First-principles data

Mg₂TiSnO₆ (#146), mobile holes (h⁺)
functional: r²SCAN + spin-orbit coupling
Seebeck coefficient at 300 K (doping 1e+18 per cm³): 811 μV/K
Seebeck coefficient at 300 K (doping 1e+19 per cm³): 613 μV/K
Seebeck coefficient at 300 K (doping 1e+20 per cm³): 415 μV/K
Seebeck coefficient at 300 K (doping 1e+21 per cm³): 222 μV/K

CsTmS₂ (#166), electron transport
functional: r²SCAN + spin-orbit coupling
Seebeck coefficient at 300 K (doping 1e+18 per cm³): -509 μV/K
Seebeck coefficient at 300 K (doping 1e+19 per cm³): -313 μV/K
Seebeck coefficient at 300 K (doping 1e+20 per cm³): -135 μV/K
Seebeck coefficient at 300 K (doping 1e+21 per cm³): -35 μV/K

barium calcium carbonate (#150), mobile holes (h⁺)
functional: HSE06 + spin-orbit coupling
Seebeck coefficient at 300 K (doping 1e+18 per cm³): 694 μV/K
Seebeck coefficient at 300 K (doping 1e+19 per cm³): 496 μV/K
Seebeck coefficient at 300 K (doping 1e+20 per cm³): 299 μV/K
Seebeck coefficient at 300 K (doping 1e+21 per cm³): 121 μV/K

ScNbPt₂Sn₂ (#31), electron transport
functional: HSE06 + spin-orbit coupling
Seebeck coefficient at 300 K (doping 1e+18 per cm³): -534 μV/K
Seebeck coefficient at 300 K (doping 1e+19 per cm³): -339 μV/K
Seebeck coefficient at 300 K (doping 1e+20 per cm³): -162 μV/K
Seebeck coefficient at 300 K (doping 1e+21 per cm³): -57 μV/K

vanadium oxytrifluoride (#14), electron transport
functional: HSE06 + spin-orbit coupling
remark: The electrons are so heavy that they may hop rather than move in bands, which the calculation assumes
Seebeck coefficient at 300 K (doping 1e+18 per cm³): -799 μV/K
Seebeck coefficient at 300 K (doping 1e+19 per cm³): -600 μV/K
Seebeck coefficient at 300 K (doping 1e+20 per cm³): -402 μV/K
Seebeck coefficient at 300 K (doping 1e+21 per cm³): -204 μV/K

CuMgVO4 (Cmcm), holes
functional: HSE06 + spin-orbit coupling
Seebeck coefficient at 300 K (doping 1e+18 per cm³): 752 μV/K
Seebeck coefficient at 300 K (doping 1e+19 per cm³): 554 μV/K
Seebeck coefficient at 300 K (doping 1e+20 per cm³): 359 μV/K
Seebeck coefficient at 300 K (doping 1e+21 per cm³): 181 μV/K

strontium metatantalate (#162), electron transport
functional: r²SCAN + spin-orbit coupling
Seebeck coefficient at 300 K (doping 1e+18 per cm³): -678 μV/K
Seebeck coefficient at 300 K (doping 1e+19 per cm³): -480 μV/K
Seebeck coefficient at 300 K (doping 1e+20 per cm³): -287 μV/K
Seebeck coefficient at 300 K (doping 1e+21 per cm³): -128 μV/K

CdIn4P4Se (R3m), holes
functional: HSE06 + spin-orbit coupling
Seebeck coefficient at 300 K (doping 1e+18 per cm³): 446 μV/K
Seebeck coefficient at 300 K (doping 1e+19 per cm³): 258 μV/K
Seebeck coefficient at 300 K (doping 1e+20 per cm³): 118 μV/K
Seebeck coefficient at 300 K (doping 1e+21 per cm³): 37 μV/K

CdAl₄As₄Se (#160), electron transport
functional: r²SCAN + spin-orbit coupling
Seebeck coefficient at 300 K (doping 1e+18 per cm³): -475 μV/K
Seebeck coefficient at 300 K (doping 1e+19 per cm³): -280 μV/K
Seebeck coefficient at 300 K (doping 1e+20 per cm³): -113 μV/K
Seebeck coefficient at 300 K (doping 1e+21 per cm³): -24 μV/K

SrGaAlTe₄ (#125), mobile holes (h⁺)
functional: r²SCAN + spin-orbit coupling
remark: The undoped crystal's own electrons and holes change the coefficient by 10 μV/K or more up to 10¹⁸ per cm³ at 900 K, and the second set's often at heavier doping and lower temperature too. Those values hang on the gap, and on giving electrons and holes the same relaxation time. r2SCAN usually makes a gap too narrow. HSE06 gives these bands a gap of 1.33 eV
Seebeck coefficient at 300 K (doping 1e+18 per cm³): 507 μV/K
Seebeck coefficient at 300 K (doping 1e+19 per cm³): 314 μV/K
Seebeck coefficient at 300 K (doping 1e+20 per cm³): 145 μV/K
Seebeck coefficient at 300 K (doping 1e+21 per cm³): 49 μV/K

Na2PdH2 (I4/mmm), electrons
functional: HSE06 + spin-orbit coupling
Seebeck coefficient at 300 K (doping 1e+18 per cm³): -31 μV/K
Seebeck coefficient at 300 K (doping 1e+19 per cm³): -31 μV/K
Seebeck coefficient at 300 K (doping 1e+20 per cm³): -33 μV/K
Seebeck coefficient at 300 K (doping 1e+21 per cm³): -22 μV/K

Zr2Ni2InBi (I-42d), electrons
functional: r²SCAN + spin-orbit coupling
remark: The undoped crystal's own electrons and holes change the coefficient by 10 μV/K or more up to 10¹⁹ per cm³ at 600 K and up to 10²⁰ at 900 K, and the second set's often at heavier doping and lower temperature too. Those values hang on the gap, and on giving electrons and holes the same relaxation time. HSE06 gives these bands a gap of 0.50 eV
Seebeck coefficient at 300 K (doping 1e+18 per cm³): -577 μV/K
Seebeck coefficient at 300 K (doping 1e+19 per cm³): -379 μV/K
Seebeck coefficient at 300 K (doping 1e+20 per cm³): -188 μV/K
Seebeck coefficient at 300 K (doping 1e+21 per cm³): -46 μV/K

CsAlF₄·2H₂O (#15), electron transport
functional: HSE06 + spin-orbit coupling
Seebeck coefficient at 300 K (doping 1e+18 per cm³): -405 μV/K
Seebeck coefficient at 300 K (doping 1e+19 per cm³): -214 μV/K
Seebeck coefficient at 300 K (doping 1e+20 per cm³): -69 μV/K

trigonal GST124, mobile holes (h⁺)
functional: r²SCAN + spin-orbit coupling
remark: The undoped crystal's own electrons and holes change the coefficient by 10 μV/K or more up to 10¹⁸ per cm³ at 300 K, up to 10¹⁹ at 600 K and up to 10²⁰ at 900 K, and the second set's often at heavier doping and lower temperature too. Those values hang on the gap, and on giving electrons and holes the same relaxation time. r2SCAN usually makes a gap too narrow. HSE06 gives these bands a gap of 0.21 eV
Seebeck coefficient at 300 K (doping 1e+18 per cm³): 167 μV/K
Seebeck coefficient at 300 K (doping 1e+19 per cm³): 145 μV/K
Seebeck coefficient at 300 K (doping 1e+20 per cm³): 113 μV/K
Seebeck coefficient at 300 K (doping 1e+21 per cm³): 33 μV/K

Hf₂ZrPt₄Sb₄ (#121), electron transport
functional: r²SCAN + spin-orbit coupling
remark: The undoped crystal's own electrons and holes change the coefficient by 10 μV/K or more up to 10¹⁸ per cm³ at 900 K, and the second set's often at heavier doping and lower temperature too. Those values hang on the gap, and on giving electrons and holes the same relaxation time. HSE06 gives these bands a gap of 1.33 eV
Seebeck coefficient at 300 K (doping 1e+18 per cm³): -491 μV/K
Seebeck coefficient at 300 K (doping 1e+19 per cm³): -301 μV/K
Seebeck coefficient at 300 K (doping 1e+20 per cm³): -163 μV/K
Seebeck coefficient at 300 K (doping 1e+21 per cm³): -77 μV/K

double perovskite cesium sodium bismuth chloride, mobile holes (h⁺)
functional: HSE06 + spin-orbit coupling
Seebeck coefficient at 300 K (doping 1e+18 per cm³): 726 μV/K
Seebeck coefficient at 300 K (doping 1e+19 per cm³): 527 μV/K
Seebeck coefficient at 300 K (doping 1e+20 per cm³): 328 μV/K
Seebeck coefficient at 300 K (doping 1e+21 per cm³): 123 μV/K

stannite-type copper magnesium tin selenide, electron transport
functional: HSE06 + spin-orbit coupling
Seebeck coefficient at 300 K (doping 1e+18 per cm³): -238 μV/K
Seebeck coefficient at 300 K (doping 1e+19 per cm³): -86 μV/K
Seebeck coefficient at 300 K (doping 1e+20 per cm³): -28 μV/K

ScCu₄In (#216), electron transport
functional: HSE06 + spin-orbit coupling
Seebeck coefficient at 300 K (doping 1e+18 per cm³): 20 μV/K
Seebeck coefficient at 300 K (doping 1e+19 per cm³): 19 μV/K
Seebeck coefficient at 300 K (doping 1e+20 per cm³): 5 μV/K
Seebeck coefficient at 300 K (doping 1e+21 per cm³): -14 μV/K

3R-tungsten diselenide (#160), mobile holes (h⁺)
functional: HSE06 + spin-orbit coupling
Seebeck coefficient at 300 K (doping 1e+18 per cm³): 504 μV/K
Seebeck coefficient at 300 K (doping 1e+19 per cm³): 313 μV/K
Seebeck coefficient at 300 K (doping 1e+20 per cm³): 156 μV/K
Seebeck coefficient at 300 K (doping 1e+21 per cm³): 32 μV/K

Ga₇AlAs₈ (#216), mobile holes (h⁺)
functional: r²SCAN + spin-orbit coupling
Seebeck coefficient at 300 K (doping 1e+18 per cm³): 443 μV/K
Seebeck coefficient at 300 K (doping 1e+19 per cm³): 252 μV/K
Seebeck coefficient at 300 K (doping 1e+20 per cm³): 104 μV/K
Seebeck coefficient at 300 K (doping 1e+21 per cm³): 42 μV/K

BaCaMgBi2 (Cmc21), holes
functional: r²SCAN + spin-orbit coupling
remark: The undoped crystal's own electrons and holes change the coefficient by 10 μV/K or more up to 10¹⁸ per cm³ at 300 K, up to 10¹⁹ at 600 K and up to 10²⁰ at 900 K, and the second set's often at heavier doping and lower temperature too. Those values, of which some even have their sign reversed, hang on the gap, and on giving electrons and holes the same relaxation time. r2SCAN usually makes a gap too narrow. HSE06 gives these bands a gap of 0.11 eV
Seebeck coefficient at 300 K (doping 1e+18 per cm³): 120 μV/K
Seebeck coefficient at 300 K (doping 1e+19 per cm³): 122 μV/K
Seebeck coefficient at 300 K (doping 1e+20 per cm³): 47 μV/K

hydrophilite (calcium chloride), electron transport
functional: HSE06 + spin-orbit coupling
Seebeck coefficient at 300 K (doping 1e+18 per cm³): -485 μV/K
Seebeck coefficient at 300 K (doping 1e+19 per cm³): -291 μV/K
Seebeck coefficient at 300 K (doping 1e+20 per cm³): -128 μV/K
Seebeck coefficient at 300 K (doping 1e+21 per cm³): -56 μV/K

barium hydroxide (#14), mobile holes (h⁺)
functional: HSE06 + spin-orbit coupling
Seebeck coefficient at 300 K (doping 1e+18 per cm³): 654 μV/K
Seebeck coefficient at 300 K (doping 1e+19 per cm³): 456 μV/K
Seebeck coefficient at 300 K (doping 1e+20 per cm³): 262 μV/K

Sr3SeS2 (Immm), electrons
functional: r²SCAN + spin-orbit coupling
Seebeck coefficient at 300 K (doping 1e+18 per cm³): -495 μV/K
Seebeck coefficient at 300 K (doping 1e+19 per cm³): -300 μV/K
Seebeck coefficient at 300 K (doping 1e+20 per cm³): -124 μV/K
Seebeck coefficient at 300 K (doping 1e+21 per cm³): -30 μV/K

magnesium tetraboride (#62), electron transport
functional: HSE06 + spin-orbit coupling
Seebeck coefficient at 300 K (doping 1e+18 per cm³): -565 μV/K
Seebeck coefficient at 300 K (doping 1e+19 per cm³): -368 μV/K
Seebeck coefficient at 300 K (doping 1e+20 per cm³): -180 μV/K
Seebeck coefficient at 300 K (doping 1e+21 per cm³): -47 μV/K

BeAl₂SiN₄ (#121), mobile holes (h⁺)
functional: r²SCAN + spin-orbit coupling
Seebeck coefficient at 300 K (doping 1e+18 per cm³): 743 μV/K
Seebeck coefficient at 300 K (doping 1e+19 per cm³): 544 μV/K
Seebeck coefficient at 300 K (doping 1e+20 per cm³): 347 μV/K
Seebeck coefficient at 300 K (doping 1e+21 per cm³): 160 μV/K

La₂GeWO₈ (#82), electron transport
functional: r²SCAN + spin-orbit coupling
Seebeck coefficient at 300 K (doping 1e+18 per cm³): -672 μV/K
Seebeck coefficient at 300 K (doping 1e+19 per cm³): -473 μV/K
Seebeck coefficient at 300 K (doping 1e+20 per cm³): -275 μV/K
Seebeck coefficient at 300 K (doping 1e+21 per cm³): -86 μV/K

LaY₂N₃ (#12), mobile holes (h⁺)
functional: r²SCAN + spin-orbit coupling
remark: The undoped crystal's own electrons and holes change the coefficient by 10 μV/K or more up to 10¹⁸ per cm³ at 600 K and up to 10¹⁹ at 900 K, and the second set's often at heavier doping and lower temperature too. Those values, of which some even have their sign reversed, hang on the gap, and on giving electrons and holes the same relaxation time. r2SCAN usually makes a gap too narrow. HSE06 gives these bands a gap of 1.04 eV
Seebeck coefficient at 300 K (doping 1e+18 per cm³): 609 μV/K
Seebeck coefficient at 300 K (doping 1e+19 per cm³): 412 μV/K
Seebeck coefficient at 300 K (doping 1e+20 per cm³): 229 μV/K
Seebeck coefficient at 300 K (doping 1e+21 per cm³): 94 μV/K

Ca4TiN4 (P-1), holes
functional: r²SCAN + spin-orbit coupling
Seebeck coefficient at 300 K (doping 1e+18 per cm³): 616 μV/K
Seebeck coefficient at 300 K (doping 1e+19 per cm³): 419 μV/K
Seebeck coefficient at 300 K (doping 1e+20 per cm³): 228 μV/K
Seebeck coefficient at 300 K (doping 1e+21 per cm³): 85 μV/K

CaYCuSeS2 (Cmcm), holes
functional: HSE06 + spin-orbit coupling
Seebeck coefficient at 300 K (doping 1e+18 per cm³): 529 μV/K
Seebeck coefficient at 300 K (doping 1e+19 per cm³): 336 μV/K
Seebeck coefficient at 300 K (doping 1e+20 per cm³): 173 μV/K
Seebeck coefficient at 300 K (doping 1e+21 per cm³): 59 μV/K

Ba₃P₄ (#43), mobile holes (h⁺)
functional: r²SCAN + spin-orbit coupling
remark: The undoped crystal's own electrons and holes change the coefficient by 10 μV/K or more up to 10¹⁸ per cm³ at 600 K and up to 10¹⁹ at 900 K, and the second set's often at heavier doping and lower temperature too. Those values, of which some even have their sign reversed, hang on the gap, and on giving electrons and holes the same relaxation time. r2SCAN usually makes a gap too narrow. HSE06 gives these bands a gap of 1.09 eV
Seebeck coefficient at 300 K (doping 1e+18 per cm³): 480 μV/K
Seebeck coefficient at 300 K (doping 1e+19 per cm³): 285 μV/K
Seebeck coefficient at 300 K (doping 1e+20 per cm³): 119 μV/K
Seebeck coefficient at 300 K (doping 1e+21 per cm³): 68 μV/K

Ca5Te4Se (Immm), holes
functional: HSE06 + spin-orbit coupling
Seebeck coefficient at 300 K (doping 1e+18 per cm³): 387 μV/K
Seebeck coefficient at 300 K (doping 1e+19 per cm³): 206 μV/K
Seebeck coefficient at 300 K (doping 1e+20 per cm³): 92 μV/K
Seebeck coefficient at 300 K (doping 1e+21 per cm³): 21 μV/K